DFT results

| compound | space group | system | functional | result |
|---|---|---|---|---|
| Rh5AuGa4 | P4/mmm | - | r2SCAN | energy above hull 0.0 meV/atom; cohesive energy 4.79 eV/atom; states at Fermi level 0.29 per eV per atom; unenhanced Sommerfeld coefficient 6.9 mJ/(mol K²); density 11.76 g/cm³; formation energy with spin-orbit coupling -0.590 eV/atom |
| Sc3ZrIr | C2/m | - | r2SCAN | energy above hull 124 meV/atom; cohesive energy 5.42 eV/atom; states at Fermi level 0.92 per eV per atom; unenhanced Sommerfeld coefficient 10.80 mJ/(mol K²); density 6.59 g/cm³; formation energy with spin-orbit coupling -0.433 eV/atom |
| Mg6NiO8 | Fm-3m | - | r2SCAN, harmonic | ratio of the lowest phonon gap's upper edge to its lower (1 if there is no gap) by r2SCAN 1; zero-point energy by r2SCAN 77.7 meV per atom; vibrational entropy at 298 K by r2SCAN 195 J/(mol K) |
| TaTiW | Imma | cell parameters taken from ZrTiW | PBEsol+DMFT | electronic heat capacity coefficient γ 8.562 mJ/(mol K²) |
| Cu2HgIn2S5 | Cm | - | r2SCAN | energy above hull 13 meV/atom; cohesive energy 3.33 eV/atom; states at Fermi level 0.005 per eV per atom; unenhanced Sommerfeld coefficient 0.11 mJ/(mol K²); density 5.39 g/cm³; formation energy with spin-orbit coupling -0.550 eV/atom |
| Sc4Bi3Te | Cmmm | - | r2SCAN+rVV10 | energy above hull 13 meV/atom; cohesive energy 4.36 eV/atom; states at Fermi level 0.31 per eV per atom; unenhanced Sommerfeld coefficient 5.92 mJ/(mol K²); density 7.36 g/cm³; formation energy with spin-orbit coupling -0.966 eV/atom |
| ScCo2Si3 | C2/m | - | r2SCAN | energy above hull 54 meV/atom; cohesive energy 5.17 eV/atom; states at Fermi level 0.28 per eV per atom; unenhanced Sommerfeld coefficient 3.90 mJ/(mol K²); density 5.19 g/cm³ |
| NiAu2In4 | R-3m | - | PBEsol+DMFT | electronic heat capacity coefficient γ 7.469 mJ/(mol K²) |
| Sc3SnC | Pm-3m | - | r2SCAN | vibrational entropy (50 K) 7.5 J/(mol K); vibrational entropy (100 K) 34.5 J/(mol K); vibrational entropy (200 K) 87.5 J/(mol K); vibrational entropy (298 K) 127.5 J/(mol K); vibrational entropy (600 K) 208.0 J/(mol K); vibrational entropy (1000 K) 270.0 J/(mol K) |
| CoGaGe | F-43m | (110) surface, 5.9 Å film | PBEsol+DMFT | electronic heat capacity coefficient γ 6.174 mJ/(mol K²) |
| Cu16Zn8Sn7CS32 | Cm | - | r2SCAN, harmonic, at constant volume | harmonic heat capacity at 298 K by r2SCAN 1446 J/(mol K) |
| Ba2CaTe3 | P-3m1 | - | PBEsol | heat capacity at constant pressure at 300 K 149.58 J/(mol K); entropy at 298.15 K 282.66 J/(mol K); long-wavelength refractive index (mean over directions) 2.565 |
| LiLa2Pt4Si3 | P-4m2 | - | r2SCAN | energy above hull 0.0 meV/atom; cohesive energy 5.76 eV/atom; states at Fermi level 0.43 per eV per atom; unenhanced Sommerfeld coefficient 10.2 mJ/(mol K²); density 10.47 g/cm³; formation energy with spin-orbit coupling -1.132 eV/atom |
| Fe4CoGa5 | P4/mmm | - | PBEsol+DMFT | electronic heat capacity coefficient γ 54.75 mJ/(mol K²) |
| Ca3CuAl3Sn2 | P-62m | - | r2SCAN | energy above hull 68 meV/atom; cohesive energy 3.51 eV/atom; states at Fermi level 0.25 per eV per atom; unenhanced Sommerfeld coefficient 5.40 mJ/(mol K²); density 4.09 g/cm³; formation energy with spin-orbit coupling -0.462 eV/atom |
| RhNi4 | I4/mmm | +2% biaxial strain in the (001) plane | PBEsol+DMFT | electronic heat capacity coefficient γ 56.55 mJ/(mol K²) |
| MnFe3S4 | P-42m | cell parameters taken from MnFe3Se4 | PBEsol+DMFT | electronic heat capacity coefficient γ 91.68 mJ/(mol K²) |
| Ca4Pd3Sb8 | P-4m2 | - | r2SCAN+rVV10 | energy above hull 78 meV/atom; cohesive energy 3.67 eV/atom; states at Fermi level 0.51 per eV per atom; unenhanced Sommerfeld coefficient 17.8 mJ/(mol K²); density 6.29 g/cm³; formation energy with spin-orbit coupling -0.702 eV/atom |
| InAl(BO3)2 | R-3 | - | r2SCAN | isochoric heat capacity (50 K) 11 J/(mol K); isochoric heat capacity (100 K) 42 J/(mol K); isochoric heat capacity (200 K) 106 J/(mol K); isochoric heat capacity (298 K) 148 J/(mol K); isochoric heat capacity (600 K) 208 J/(mol K); isochoric heat capacity (1000 K) 232 J/(mol K) |
| AgCu2GaS4 | I-42m | - | PBEsol+DMFT | electronic heat capacity coefficient γ 16.816 mJ/(mol K²) |
| V5NiIr4 | P4/mmm | - | r2SCAN | energy above hull 88 meV/atom; cohesive energy 6.11 eV/atom; states at Fermi level 0.88 per eV per atom; unenhanced Sommerfeld coefficient 20.8 mJ/(mol K²); density 13.38 g/cm³; cohesive energy with spin-orbit coupling 5.79 eV/atom |
| CeMn2Ge2 | I4/mmm | - | r2SCAN | energy above hull 0.0 meV/atom; cohesive energy 4.24 eV/atom; states at Fermi level 0.43 per eV per atom; unenhanced Sommerfeld coefficient 5.10 mJ/(mol K²); density 6.90 g/cm³ |
| Ta6Mn5Co | Immm | - | r2SCAN | energy above hull 17 meV/atom; cohesive energy 5.85 eV/atom; states at Fermi level 0.26 per eV per atom; unenhanced Sommerfeld coefficient 7.4 mJ/(mol K²); density 13.86 g/cm³; formation energy with spin-orbit coupling -0.145 eV/atom |
| K2Pt(CN)4 | Pccn | - | r2SCAN | isochoric heat capacity (50 K) 69 J/(mol K); isochoric heat capacity (100 K) 121 J/(mol K); isochoric heat capacity (200 K) 179 J/(mol K); isochoric heat capacity (298 K) 207 J/(mol K); isochoric heat capacity (600 K) 235 J/(mol K); isochoric heat capacity (1000 K) 253 J/(mol K) |
| Hf5In3 | P4/mmm | - | r2SCAN | energy above hull 0.0 meV/atom; cohesive energy 5.11 eV/atom; states at Fermi level 0.77 per eV per atom; unenhanced Sommerfeld coefficient 14.64 mJ/(mol K²); density 11.75 g/cm³; formation energy with spin-orbit coupling -0.233 eV/atom |
| Np2Sb | P63/mmc | - | r2SCAN | energy above hull 372 meV/atom; cohesive energy 4.12 eV/atom; states at Fermi level 1.47 per eV per atom; unenhanced Sommerfeld coefficient 10.41 mJ/(mol K²); density 14.98 g/cm³; formation energy with spin-orbit coupling -0.358 eV/atom |
| Ta2FeNi9 | P4/mmm | - | r2SCAN | energy above hull 70 meV/atom; cohesive energy 5.41 eV/atom; states at Fermi level 0.71 per eV per atom; unenhanced Sommerfeld coefficient 20.2 mJ/(mol K²); density 11.22 g/cm³; formation energy with spin-orbit coupling -0.205 eV/atom |
| Y2SbTe | R3m | - | r2SCAN+rVV10 | energy above hull 64 meV/atom; cohesive energy 4.96 eV/atom; states at Fermi level 0.66 per eV per atom; unenhanced Sommerfeld coefficient 6.24 mJ/(mol K²); density 5.98 g/cm³; formation energy with spin-orbit coupling -1.460 eV/atom |
| Sr3Pd3Cu | C2/m | - | r2SCAN | energy above hull 34 meV/atom; cohesive energy 3.57 eV/atom; states at Fermi level 0.30 per eV per atom; unenhanced Sommerfeld coefficient 4.90 mJ/(mol K²); density 6.20 g/cm³ |
| Pb4SSe3 | P4/mmm | - | PBEsol | lowest optical phonon at the zone centre (negative if imaginary) 12.69 cm⁻¹; mean linear thermal expansion coefficient at 300 K 20.18 10⁻⁶/K; thermal expansion coefficient across the c axis at 300 K 17.53 10⁻⁶/K; thermal expansion coefficient along the c axis at 300 K 25.48 10⁻⁶/K; mean Grüneisen parameter at 300 K 2.306; heat capacity at constant pressure at 300 K 204.00 J/(mol K) |
| LuCoNiAs2 | P4/nmm | cell parameters taken from LaCoNiAs2 | PBEsol+DMFT | electronic heat capacity coefficient γ 9.680 mJ/(mol K²) |
| Ni2Co7 | Immm | (100)-plane biaxial strain: -1% | PBEsol+DMFT | electronic heat capacity coefficient γ 117.18 mJ/(mol K²) |